Simulation summary

CePr₃N₄ (Cmmm) was studied in r2SCAN, where its site moments without the 4f moments of Pr (Ce) equals 0.42 μB.